crystal, space group, functional, result
Mg₂SiO₄, "Cmc2₁, No. 36", rigid-ion Morse (force field), unit cell volume (Z = 4) 255.4 Å³; volume per atom 9.123 Å³
MoSbO₅, "Pc, No. 7", HSE06+D3, unit-cell volume 696.1 Å³; number of formula units Z 8
InCuPd₂, "P4/mmm, No. 123", PET-OMAD-S (machine-learned potential), conventional cell volume 59.83 Å³; number of atoms in the cell 4
NbWMo2, F-43m, PBEsol, unit cell volume (16 atoms) 254.1 Å³